DFT results

compound; space group; system; theory; remark; result
Be₂Na₂Si₃O₉; Pnma; -; r2SCAN; -; "shear modulus 48.8 GPa; Young's modulus 120 GPa; Poisson ratio 0.23; density 2.57 g/cm³; hydrostatic bulk modulus 72.6 GPa; universal anisotropy index 0.56"
SnCu₂Ca₂; Cmmm; -; WC; -; computed band gap 0.0 eV
Al₂CuTa₃C; Fd3̄m; -; r2SCAN; -; "permittivity at 633 nm (ε1) -0.73; permittivity at 633 nm (ε2) 17"
ordered Ga₀.₇₅Al₀.₂₅P₀.₅As₀.₅; Fmm2; -; WC; -; volume 22 Å³/atom
WNbSi₄; C2/m; -; r2SCAN; -; "electrons per atom (filled shells, Nb 4d) 4.7; band centre from the Fermi level (filled shells, Nb 4d) -2.65 eV; electrons per atom (filled shells, W 5d) 5.4; band centre from the Fermi level (filled shells, W 5d) -2.92 eV; electrons per atom (filled shells, Si 3p) 2.7; band centre from the Fermi level (filled shells, Si 3p) -4.23 eV"
BeAg₂SiTe₄; I4̄2m; -; r2SCAN; -; formation energy -0.1 eV/atom
ThCaK₂O₄; P2/m; -; r²SCAN shifted to the HSE06 gap; -; "onset of direct absorption at 1 per μm 5.37 eV; computed onset above band gap 0.40 eV; onset of direct absorption at 10 per μm 6.22 eV; direct absorption at 589 nm 0.00 per μm; efficiency of an ideal solar cell 0.5 μm thick by direct absorption 0.0 %"
stannite-type ZnCu₂SiTe₄; -; Re incorporated on the Cu sublattice, 1-in-10 replacement; r2SCAN; doubtful: the moment doesn't fit the electron count, so bands are partly filled on this k-mesh; "net spin moment of the cell 1.5 μB; largest spin moment on one atom 0.774 μB"
InCeTl₂Cl₆; P2₁/c; -; r²SCAN+U; -; "field gradient Vzz (Tl) 4.36 ×10²¹ V/m²; field gradient's asymmetry (Tl) 0.32; field gradient Vzz (In) -1.79 ×10²¹ V/m²; field gradient's asymmetry (In) 0.96; quadrupole coupling size (In) 33.4 MHz; highest NQR line (In) 5.12 MHz"
Ga₄Yb; C2/m; -; r2SCAN; -; "electrons per atom (filled shells, Ga 4p) 2.1; band centre from the Fermi level (filled shells, Ga 4p) -4.06 eV"
PtIrSr₆Ba₂; Fm3̄m; -; r2SCAN; -; "interband ε2 (0.5 eV) 22; interband ε2 (0.75 eV) 33; interband ε2 (1 eV) 21; interband ε2 (1.25 eV) 14; interband ε2 (1.5 eV) 13; interband ε2 (2 eV) 12"
monoclinic gallium(III) oxide; -; defect pair of Li incorporated on the Ga sublattice and Cl incorporated on the O sublattice; r2SCAN; -; "binding energy (positive if they attract) (Cl_O(+1) + Li_Ga(0) → Cl_O–Li_Ga(+1)) 1.28 eV; binding energy (positive if they attract) (Cl_O(+1) + Li_Ga(-1) → Cl_O–Li_Ga(0)) 1.58 eV; binding energy (positive if they attract) (Cl_O(+1) + Li_Ga(-2) → Cl_O–Li_Ga(-1)) 1.84 eV"
SrSbS3; Pnma; -; r2SCAN; -; "elastic constant (C44) 33.7 GPa; elastic constant (C55) 31.0 GPa; elastic constant (C66) 32.7 GPa"
PdZrMg; P6̄2m; -; r2SCAN; -; "field gradient Vzz (Mg) 0.10 ×10²¹ V/m²; field gradient's asymmetry (Mg) 0.46; quadrupole coupling size (Mg) 0.469 MHz; highest NQR line (Mg) 0.135 MHz; field gradient Vzz (Zr) -3.51 ×10²¹ V/m²; field gradient's asymmetry (Zr) 0.96"
Zn2SiSe4; I-42m; at 300 K; r2SCAN; -; "lattice thermal conductivity 7.5 W/(m K); isotopically pure lattice thermal conductivity 7.7 W/(m K); lattice thermal conductivity in 100 nm grains 3.7 W/(m K); lattice thermal diffusivity 4.7 mm²/s; isochoric heat capacity 1.59 MJ/(m³ K); heat capacity weighted anharmonic linewidth percent of frequency 1.0"
ordered Ga₀.₅Al₀.₅P; R3m; -; r2SCAN; -; "rms displacement along one axis at 0 K (Ga) 0.042 Å; rms displacement along one axis at 0 K (Al) 0.051 Å; rms displacement along one axis at 0 K (P) 0.047 Å"
beta-OsP4; P-1; -; r2SCAN; -; "electron density of states mass 1.7 m_e; effective density of conduction states at 300 K 5.4e+19 per cm³; distance to the next conduction band 0.16 eV; hole mass 0.66 m_e; hole density of states mass 1.4 m_e; effective density of valence states at 300 K 4.3e+19 per cm³"
Sc5Mg2Rh2Pd; P4/mbm; -; r2SCAN; -; "states at the Fermi level per eV per atom of its element (Sc 3d) 1.03; states at the Fermi level per eV per atom of its element (Rh 4d) 0.26; states at the Fermi level per eV per atom of its element (Pd 4d) 0.19"
RbCd4AsP2; R-3m; -; r²SCAN+rVV10; -; "bulk over shear modulus 1.84; longitudinal sound speed 3.78 km/s; transverse sound speed 2.12 km/s; mean sound speed 2.36 km/s; Debye temperature 239 K; minimum lattice thermal conductivity 0.52 W/(m K)"
GaAg₄Sr; Cmmm; -; r2SCAN; -; "electrons per atom (filled shells, Ag 4d) 9.8; band centre from the Fermi level (filled shells, Ag 4d) -5.04 eV; electrons per atom (filled shells, Ga 4s) 1.5; band centre from the Fermi level (filled shells, Ga 4s) -6.45 eV; electrons per atom (filled shells, Ga 4p) 3.0; band centre from the Fermi level (filled shells, Ga 4p) -2.59 eV"
Ga₄CoCa₂Ge₂; I4/mmm; -; r2SCAN; -; "electrons per atom (filled shells, Ge 4s) 1.5; band centre from the Fermi level (filled shells, Ge 4s) -8.24 eV; electrons per atom (filled shells, Ge 4p) 3.4; band centre from the Fermi level (filled shells, Ge 4p) -2.47 eV"
titanite-type CaSi₂O₅; -; -; r2SCAN; -; distance to the next valence band 0.10 eV
BaTe₃O₇; P2₁/c; -; r2SCAN; -; "electrons per atom (filled shells, O 2p) 5.0; band centre from the valence band top (filled shells, O 2p) -2.47 eV"
C18H18N8Pd; P-1; -; r²SCAN+rVV10; -; formation energy 0.0 eV/atom
Sn₃GaTi₁₂; Pmmm; -; r2SCAN; -; states at the Fermi level 0.83 per eV per atom
SnRu₃Sc₂; Cmmm; -; PET-MAD-S 1.6 (machine-learned potential); -; volume 16 Å³/atom
Sc2Mn5AlB2; P4/mbm; -; r2SCAN; -; "plasma frequency 3.02 eV; rms Fermi velocity 2.92 ×10⁵ m/s; resistivity times mean free path 18.8 ×10⁻¹⁶ Ω m²; lowest plasma frequency 2.30 eV; highest plasma frequency 4.11 eV; resistivity times mean free path along best axis 10.7 ×10⁻¹⁶ Ω m²"
NaIrF5; C2/c; -; r2SCAN; -; mean electron effective mass 25.00 m_e
Mg4RuIrGe2; P-6m2; 99Ru Mössbauer spectrum; r2SCAN; -; "isomer shift against Ru metal (Ru) -0.30 mm/s; quadrupole coupling (Ru) -0.59 mm/s; field gradient Vzz (Ru) -7.60 ×10²¹ V/m²; field gradient's asymmetry (Ru) 0.00"
GaZnRhMn; F4̄3m; -; r2SCAN; -; "mean Bader basin volume (Mn) 11.6 Å³; mean Bader basin volume (Rh) 18.1 Å³; mean Bader basin volume (Zn) 11.9 Å³; mean Bader basin volume (Ga) 13.3 Å³"
TlCu₂BSe₄; I4̄; -; r2SCAN; -; lowest optical phonon at the zone centre (negative if imaginary) 52.49 cm⁻¹
TiCoPdSn; I-4m2; -; r2SCAN; -; "field gradient Vzz (Sn) 9.41 ×10²¹ V/m²; field gradient's asymmetry (Sn) 0.00"